First-principles data

| Compound | Space group | Case | Method | Remark | Result |
|---|---|---|---|---|---|
| BaCaSeS | No. 1 | - | LDA | - | volume 27.6 Å³ per atom |
| Ga2Sc2BN5 | No. 44 | on the lattice of Ga2Al2BN5 | MACE-MPA-0 (machine-learned potential) | - | lowest optical phonon at the zone centre (negative if imaginary) -70.68 cm⁻¹ |
| P-3m1 SnS2(0001)/Pmc2_1 AlInN2(010) [wurtzite (10-10)] junction | - | - | r2SCAN+rVV10 with HSE06 band edges | - | valence offset (film less substrate) -0.98 eV; conduction offset (film less substrate) -1.21 eV |
| RbNaHfF6 | No. 163 | - | r2SCAN | - | electron density of states mass 0.61 m_e; effective density of conduction states at 300 K 1.2e+19 per cm³; distance to the next conduction band 0.68 eV; hole mass 38 m_e; hole density of states mass 39 m_e; effective density of valence states at 300 K 6.1e+21 per cm³ |
| Nb4TiMo3 | P4/mmm | - | PET-MAD-S 1.6 (machine-learned potential) | - | energy of formation -0.09 eV per atom |
| CaVO2 | R-3m | - | r2SCAN+U | - | gain of a non-collinear order over the lowest collinear one 6.8 meV per magnetic atom; gain of a non-collinear order with the crystal held 13.9 meV per magnetic atom; gain of a non-coplanar order over the lowest flat or collinear one 0.0 meV per magnetic atom; gain of the lowest order found, collinear or not, over the try's own 6.8 meV per magnetic atom; angle between the nearest spins that lie on no one line 120 °; net moment per magnetic atom with spins free to turn 0.00 μB |
| Ni2RhSi6 | No. 71 | temperature: 1200 | PET-MAD, by classical dynamics | - | mean linear thermal expansion from 300 K to 1200 K in dynamics under a universal potential 13.2 10⁻⁶/K |
| cerium scandium borate (CeSc3(BO3)4) | No. 155 | - | r2SCAN+U | - | field gradient Vzz (Sc) -1.73 ×10²¹ V/m²; field gradient's asymmetry (Sc) 0.09; quadrupole coupling size (Sc) 9.21 MHz; highest NQR line (Sc) 1.97 MHz |
| CsKLi2S2 | P4mm | - | PBEsol | - | lowest optical phonon at the zone centre (negative if imaginary) 76.14 cm⁻¹; mean electronic relative permittivity 4.008; long-wavelength refractive index (mean over directions) 2.002; birefringence (extraordinary less ordinary index) -0.033 |
| CoNi5As | No. 123 | - | r2SCAN | - | states at the Fermi level per eV per atom of its element (Co 3d) 0.86; states at the Fermi level per eV per atom of its element (Ni 3d) 0.54; states at the Fermi level per eV per atom of its element (As 4s) 0.034; states at the Fermi level per eV per atom of its element (As 4p) 0.18 |
| ScPtZnIn | No. 216 | - | r2SCAN | - | reflectance (450 nm) 43 %; reflectance (550 nm) 51 %; reflectance (633 nm) 55 %; reflectance (650 nm) 58 % |
| Th6AsSe2S3 | No. 12 | - | r2SCAN | - | resistivity times mean free path along worst axis 20.0 ×10⁻¹⁶ Ω m² |
| Ca5Pt2Sn | No. 140 | - | r2SCAN | - | interband ε2 (3 eV) 6.8; interband ε2 (5 eV) 4.7 |
| MoTeSe | Cm | - | evGW0@r2SCAN | - | calculated band gap 1.23 eV |
| Cs2AuCdI | No. 129 | at 8 GPa | PBEsol | - | density 7.871 g/cm³; mean distance to the nearest neighbour 3.154 Å; shortest distance from Au to its first shell of neighbours 2.768 Å; longest distance from Au to its first shell of neighbours 2.768 Å; change in volume -33.98 % |
| rhombohedral BiI3 | R-3 | at 300 K | r2SCAN+rVV10 | - | lattice thermal conductivity 0.51 W/(m K); isotopically pure lattice thermal conductivity 0.51 W/(m K); lattice thermal conductivity in 100 nm grains 0.43 W/(m K); lattice thermal diffusivity 0.53 mm²/s; isochoric heat capacity 0.95 MJ/(m³ K); heat capacity weighted anharmonic linewidth percent of frequency 3.8 |
| La3Zn3Ge2SbO14 | P321 | - | r2SCAN | - | energy of formation -2.44 eV per atom |
| YNi3Au2 | No. 191 | - | BEEF-vdW | - | energy of formation -0.32 eV per atom |
| HgCd3Se4 | No. 215 | at 300 K | r2SCAN+rVV10 | - | frequency below which heat is carried (50%) 41 cm-1; frequency below which heat is carried (90%) 103 cm-1 |
| calcium scandate (CaSc2O4) | No. 227 | (100) face | band alignment in G0W0 (on r2SCAN's bands) | - | surface ionisation energy by G0W0 at the most stable face 6.89 eV; surface electron affinity by G0W0 0.31 eV |
| Sr2PdO3 | No. 71 | - | r2SCAN+SOC | The undoped crystal's own electrons and holes change the coefficient by 10 μV/K or more up to 10¹⁹ per cm³ at 600 K and up to 10²⁰ at 900 K, and the second set's often at heavier doping and lower temperature too. Those values, of which some even have their sign reversed, hang on the gap, and on giving electrons and holes the same relaxation time. r2SCAN usually makes a gap too narrow. HSE06 gives these bands a gap of 2.03 eV | undoped conductivity over relaxation time (a, 300 K) 2.3e-05 ×10¹⁸ per Ω m s; undoped conductivity over relaxation time (a, 600 K) 0.013 ×10¹⁸ per Ω m s; undoped conductivity over relaxation time (a, 900 K) 0.13 ×10¹⁸ per Ω m s; undoped conductivity over relaxation time (b, 300 K) 0.00061 ×10¹⁸ per Ω m s; undoped conductivity over relaxation time (b, 600 K) 0.40 ×10¹⁸ per Ω m s; undoped conductivity over relaxation time (b, 900 K) 4.0 ×10¹⁸ per Ω m s |
| ScInO3 | No. 148 | V_{In}, in the growth that favours it most | r2SCAN with HSE06 band edges | further charges may be stable | formation energy with Fermi level in mid gap 3.29 eV |
| CsTl2MgF5 | No. 71 | - | r2SCAN | - | field gradient Vzz (Mg) -0.37 ×10²¹ V/m²; field gradient's asymmetry (Mg) 0.73; quadrupole coupling size (Mg) 1.79 MHz; highest NQR line (Mg) 0.494 MHz |
| Cu10Mn2Sb4S13 | No. 121 | - | r2SCAN+SOC | - | magnetic anisotropy constant -0.086 MJ/m³; magnetic anisotropy energy -0.15 meV per magnetic atom |
| YbGa2H2 | P-3m1 | - | r2SCAN | - | mean Bader charge (Yb) 1.49 e; mean Bader charge (Ga) -0.20 e; mean Bader charge (H) -0.55 e |
| CaMnF6 | No. 148 | Mn_{Ca}^{0}, 32-atom cell | DD-RSH-CAM | - | calculated widest gap near the Fermi level 3.707 eV; calculated gap between filled and empty levels 3.707 eV; net spin moment of the cell 17 μB; largest spin moment on one atom 4.379 μB |
| CdZnO2 | No. 156 | - | Boltzmann equation in r2SCAN | - | mean lattice thermal conductivity at 300 K by the Boltzmann equation in r2SCAN 12.22 W/(m K); lattice thermal conductivity in its worst direction at 300 K by the Boltzmann equation in r2SCAN 9.92 W/(m K); ratio of the best direction's lattice thermal conductivity to the worst's at 300 K by the Boltzmann equation in r2SCAN 1.35; mean width of the phonons, as a share of their frequency, at 300 K by the Boltzmann equation in r2SCAN 1.64 %; share of the lattice thermal conductivity that is tunnelling between modes at 300 K by the Boltzmann equation in r2SCAN 0.74 % |
| BiGaO3 | Pcca | - | r2SCAN+rVV10 | - | density-of-states mass of the electrons 0.36 mₑ; density-of-states mass of the holes 2.48 mₑ; electrons' least distance to the next band, among the states near their edge 1.65 eV; electron mass in the lightest direction 0.34 mₑ; electron mass in the heaviest direction 0.38 mₑ; distance from the electrons' edge to the other spin's 0.00 eV |
| HfZr6In | No. 123 | - | r2SCAN | - | states at Fermi level with spin-orbit coupling 1.18 per eV per atom |
| Ba(AsF6)F | No. 2 | Y_{Ba} | HSE06 | - | transition level above valence band (+1/-1) 4.05 eV; transition level below conduction band (+1/-1) 2.34 eV |
| RbSb2(PO4)(SO4)2 | No. 2 | free holes | HSE06+SOC | - | highest power factor over relaxation time (300 K) 10 ×10¹⁰ W/(m K² s); highest power factor over relaxation time (600 K) 12 ×10¹⁰ W/(m K² s); highest power factor over relaxation time (900 K) 14 ×10¹⁰ W/(m K² s) |
| LaGaSe2 | No. 63 | (110) face, 8.2 Å film | r2SCAN | - | density of states within about 0.2 eV of the Fermi level 0.169 states/eV per atom |